Task: estimate the HSE06 result for n-type conduction in NaCl-type TbSb.
Answer: thermopower at 300 K for a doping level of 1e+18 cm⁻³ -4 uV/K, thermopower at 300 K for a doping level of 1e+19 cm⁻³ -4 uV/K, thermopower at 300 K for a doping level of 1e+20 cm⁻³ -5 uV/K and thermopower at 300 K for a doping level of 1e+21 cm⁻³ -8 uV/K

Q: What does HSE06 + spin-orbit coupling give for n-type conduction in Péligot's salt (KCrO3Cl) (remark: The electrons are so heavy that they may hop rather than move in bands, which the calculation assumes)?
A: The thermopower at 300 K for a doping level of 1e+18 cm⁻³ is -735 uV/K, the thermopower at 300 K for a doping level of 1e+19 cm⁻³ is -537 uV/K, the thermopower at 300 K for a doping level of 1e+20 cm⁻³ is -340 uV/K and the thermopower at 300 K for a doping level of 1e+21 cm⁻³ is -154 uV/K.

Q: What does HSE06 + spin-orbit coupling give for p-type conduction in monoclinic AgGa5Te8 (C2, No. 5)?
A: The thermopower at 300 K for a doping level of 1e+18 cm⁻³ is 383 uV/K, the thermopower at 300 K for a doping level of 1e+19 cm⁻³ is 211 uV/K, the thermopower at 300 K for a doping level of 1e+20 cm⁻³ is 110 uV/K and the thermopower at 300 K for a doping level of 1e+21 cm⁻³ is 32 uV/K.

Q: What does HSE06 + spin-orbit coupling give for holes in SnGe3O8 (Immm)?
A: The thermopower at 300 K for a doping level of 1e+18 cm⁻³ is 534 uV/K, the thermopower at 300 K for a doping level of 1e+19 cm⁻³ is 338 uV/K, the thermopower at 300 K for a doping level of 1e+20 cm⁻³ is 156 uV/K and the thermopower at 300 K for a doping level of 1e+21 cm⁻³ is 47 uV/K.

Q: What does HSE06 + spin-orbit coupling give for p-type conduction in tetragonal Zn2SnSiP4 (I-4, No. 82)?
A: The thermopower at 300 K for a doping level of 1e+18 cm⁻³ is 520 uV/K, the thermopower at 300 K for a doping level of 1e+19 cm⁻³ is 328 uV/K, the thermopower at 300 K for a doping level of 1e+20 cm⁻³ is 164 uV/K and the thermopower at 300 K for a doping level of 1e+21 cm⁻³ is 52 uV/K.

Task: estimate the HSE06 + spin-orbit coupling result for electrons in Rb2Cr2O7 (C2/c) (remark: The electrons are so heavy that they may hop rather than move in bands, which the calculation assumes).
Answer: thermopower at 300 K for a doping level of 1e+18 cm⁻³ -780 uV/K, thermopower at 300 K for a doping level of 1e+19 cm⁻³ -582 uV/K, thermopower at 300 K for a doping level of 1e+20 cm⁻³ -383 uV/K and thermopower at 300 K for a doping level of 1e+21 cm⁻³ -184 uV/K

Q: What does HSE06 + spin-orbit coupling give for p-type conduction in rhombohedral Na3VO3S (R3c, No. 161) (remark: The holes are so heavy that they may hop rather than move in bands, which the calculation assumes)?
A: The thermopower at 300 K for a doping level of 1e+18 cm⁻³ is 769 uV/K, the thermopower at 300 K for a doping level of 1e+19 cm⁻³ is 571 uV/K, the thermopower at 300 K for a doping level of 1e+20 cm⁻³ is 374 uV/K and the thermopower at 300 K for a doping level of 1e+21 cm⁻³ is 185 uV/K.

Q: What does r²SCAN + spin-orbit coupling give for n-type conduction in rhombohedral As4Se3 (R-3m, No. 166) (remark: The undoped crystal's own electrons and holes change the coefficient by 10 μV/K or more up to 10¹⁹ per cm³ at 300 K, up to 10²⁰ at 600 K and up to 10²⁰ at 900 K, and the second set's often at heavier doping and lower temperature too. Those values hang on the gap, and on giving electrons and holes the same relaxation time. r2SCAN usually makes a gap too narrow. HSE06 gives these bands a gap of 0.14 eV)?
A: The thermopower at 300 K for a doping level of 1e+18 cm⁻³ is -17 uV/K, the thermopower at 300 K for a doping level of 1e+19 cm⁻³ is -208 uV/K, the thermopower at 300 K for a doping level of 1e+20 cm⁻³ is -150 uV/K and the thermopower at 300 K for a doping level of 1e+21 cm⁻³ is -38 uV/K.

Task: estimate the r²SCAN + spin-orbit coupling result for p-type conduction in monoclinic LaTiTaO6 (C2, No. 5).
Answer: thermopower at 300 K for a doping level of 1e+18 cm⁻³ 693 uV/K, thermopower at 300 K for a doping level of 1e+19 cm⁻³ 495 uV/K, thermopower at 300 K for a doping level of 1e+20 cm⁻³ 302 uV/K and thermopower at 300 K for a doping level of 1e+21 cm⁻³ 133 uV/K

Task: estimate the HSE06 + spin-orbit coupling result for electrons in Mg(IO3)2 (P21).
Answer: thermopower at 300 K for a doping level of 1e+18 cm⁻³ -633 uV/K, thermopower at 300 K for a doping level of 1e+19 cm⁻³ -435 uV/K, thermopower at 300 K for a doping level of 1e+20 cm⁻³ -241 uV/K and thermopower at 300 K for a doping level of 1e+21 cm⁻³ -77 uV/K

Task: estimate the HSE06 + spin-orbit coupling result for n-type conduction in triclinic Zn2(PO4)(OH) (P-1, No. 2).
Answer: thermopower at 300 K for a doping level of 1e+18 cm⁻³ -385 uV/K, thermopower at 300 K for a doping level of 1e+19 cm⁻³ -196 uV/K and thermopower at 300 K for a doping level of 1e+20 cm⁻³ -60 uV/K

Q: What does r²SCAN + spin-orbit coupling give for n-type conduction in orthorhombic Ba(ClO4)2 (Fddd, No. 70)?
A: The thermopower at 300 K for a doping level of 1e+18 cm⁻³ is -435 uV/K, the thermopower at 300 K for a doping level of 1e+19 cm⁻³ is -244 uV/K, the thermopower at 300 K for a doping level of 1e+20 cm⁻³ is -118 uV/K and the thermopower at 300 K for a doping level of 1e+21 cm⁻³ is -103 uV/K.

Task: estimate the HSE06 + spin-orbit coupling result for p-type conduction in 19H-SiC.
Answer: thermopower at 300 K for a doping level of 1e+18 cm⁻³ 610 uV/K, thermopower at 300 K for a doping level of 1e+19 cm⁻³ 412 uV/K, thermopower at 300 K for a doping level of 1e+20 cm⁻³ 222 uV/K and thermopower at 300 K for a doping level of 1e+21 cm⁻³ 70 uV/K

Task: estimate the r²SCAN + spin-orbit coupling result for p-type conduction in trigonal Mo2TeSe2S (P3m1, No. 156) (remark: The undoped crystal's own electrons and holes change the coefficient by 10 μV/K or more up to 10²⁰ per cm³ at 300 K, up to 10²⁰ at 600 K and up to 10²¹ at 900 K, and the second set's often at heavier doping and lower temperature too. Those values hang on the overlap, and on giving electrons and holes the same relaxation time. r2SCAN can close a real gap. HSE06 gives these bands no gap).
Answer: thermopower at 300 K for a doping level of 1e+18 cm⁻³ 25 uV/K, thermopower at 300 K for a doping level of 1e+19 cm⁻³ 29 uV/K, thermopower at 300 K for a doping level of 1e+20 cm⁻³ 57 uV/K and thermopower at 300 K for a doping level of 1e+21 cm⁻³ 23 uV/K

Q: What does r²SCAN + spin-orbit coupling give for n-type conduction in orthorhombic PO2F (P2_12_12_1, No. 19)?
A: The thermopower at 300 K for a doping level of 1e+18 cm⁻³ is -425 uV/K, the thermopower at 300 K for a doping level of 1e+19 cm⁻³ is -233 uV/K and the thermopower at 300 K for a doping level of 1e+20 cm⁻³ is -79 uV/K.

Task: estimate the r²SCAN + spin-orbit coupling result for n-type conduction in hexagonal AgCuAl2O4 (P-6m2, No. 187) (remark: The undoped crystal's own electrons and holes change the coefficient by 10 μV/K or more up to 10¹⁸ per cm³ at 900 K, and the second set's often at heavier doping and lower temperature too. Those values hang on the gap, and on giving electrons and holes the same relaxation time. r2SCAN usually makes a gap too narrow. HSE06 gives these bands a gap of 2.34 eV).
Answer: thermopower at 300 K for a doping level of 1e+18 cm⁻³ -489 uV/K, thermopower at 300 K for a doping level of 1e+19 cm⁻³ -294 uV/K, thermopower at 300 K for a doping level of 1e+20 cm⁻³ -121 uV/K and thermopower at 300 K for a doping level of 1e+21 cm⁻³ -22 uV/K

Q: What does r²SCAN + spin-orbit coupling give for holes in η-TiNi3 (P63/mmc) (remark: The undoped crystal's own electrons and holes change the coefficient by 10 μV/K or more up to 10²¹ per cm³ at 300 K, up to 10²¹ at 600 K and up to 10²¹ at 900 K, and the second set's often at heavier doping and lower temperature too. Those values, of which some even have their sign reversed, hang on the overlap, and on giving electrons and holes the same relaxation time)?
A: The thermopower at 300 K for a doping level of 1e+18 cm⁻³ is -2 uV/K, the thermopower at 300 K for a doping level of 1e+19 cm⁻³ is -2 uV/K, the thermopower at 300 K for a doping level of 1e+20 cm⁻³ is -2 uV/K and the thermopower at 300 K for a doping level of 1e+21 cm⁻³ is 5 uV/K.

Task: estimate the r²SCAN + spin-orbit coupling result for electrons in LaAs2 (P21/c) (remark: The undoped crystal's own electrons and holes change the coefficient by 10 μV/K or more up to 10¹⁸ per cm³ at 300 K, up to 10¹⁹ at 600 K and up to 10²⁰ at 900 K, and the second set's often at heavier doping and lower temperature too. Those values hang on the gap, and on giving electrons and holes the same relaxation time. r2SCAN usually makes a gap too narrow. HSE06 gives these bands a gap of 0.37 eV).
Answer: thermopower at 300 K for a doping level of 1e+18 cm⁻³ -465 uV/K, thermopower at 300 K for a doping level of 1e+19 cm⁻³ -282 uV/K, thermopower at 300 K for a doping level of 1e+20 cm⁻³ -113 uV/K and thermopower at 300 K for a doping level of 1e+21 cm⁻³ -28 uV/K

Q: What does r²SCAN + spin-orbit coupling give for p-type conduction in PbCl2-type ThS2 (Pnma, No. 62)?
A: The thermopower at 300 K for a doping level of 1e+18 cm⁻³ is 445 uV/K, the thermopower at 300 K for a doping level of 1e+19 cm⁻³ is 258 uV/K, the thermopower at 300 K for a doping level of 1e+20 cm⁻³ is 132 uV/K and the thermopower at 300 K for a doping level of 1e+21 cm⁻³ is 66 uV/K.

Q: What does r²SCAN + spin-orbit coupling give for holes in BiBO3 (P21/c)?
A: The thermopower at 300 K for a doping level of 1e+18 cm⁻³ is 520 uV/K, the thermopower at 300 K for a doping level of 1e+19 cm⁻³ is 324 uV/K, the thermopower at 300 K for a doping level of 1e+20 cm⁻³ is 147 uV/K and the thermopower at 300 K for a doping level of 1e+21 cm⁻³ is 52 uV/K.

Q: What does HSE06 + spin-orbit coupling give for p-type conduction in monoclinic MgBeSe2 (Cm, No. 8)?
A: The thermopower at 300 K for a doping level of 1e+18 cm⁻³ is 484 uV/K, the thermopower at 300 K for a doping level of 1e+19 cm⁻³ is 292 uV/K, the thermopower at 300 K for a doping level of 1e+20 cm⁻³ is 133 uV/K and the thermopower at 300 K for a doping level of 1e+21 cm⁻³ is 56 uV/K.

Task: estimate the HSE06 + spin-orbit coupling result for electrons in Na6WP4 (P63mc).
Answer: thermopower at 300 K for a doping level of 1e+18 cm⁻³ -639 uV/K, thermopower at 300 K for a doping level of 1e+19 cm⁻³ -442 uV/K, thermopower at 300 K for a doping level of 1e+20 cm⁻³ -248 uV/K and thermopower at 300 K for a doping level of 1e+21 cm⁻³ -84 uV/K

Q: What does HSE06 + spin-orbit coupling give for p-type conduction in monoclinic MgInF5 (C2/c, No. 15) (remark: The holes are so heavy that they may hop rather than move in bands, which the calculation assumes)?
A: The thermopower at 300 K for a doping level of 1e+18 cm⁻³ is 764 uV/K, the thermopower at 300 K for a doping level of 1e+19 cm⁻³ is 566 uV/K, the thermopower at 300 K for a doping level of 1e+20 cm⁻³ is 370 uV/K and the thermopower at 300 K for a doping level of 1e+21 cm⁻³ is 184 uV/K.

Task: estimate the HSE06 + spin-orbit coupling result for p-type conduction in B-V2O5 (C2/c, No. 15).
Answer: thermopower at 300 K for a doping level of 1e+18 cm⁻³ 629 uV/K, thermopower at 300 K for a doping level of 1e+19 cm⁻³ 431 uV/K, thermopower at 300 K for a doping level of 1e+20 cm⁻³ 238 uV/K and thermopower at 300 K for a doping level of 1e+21 cm⁻³ 79 uV/K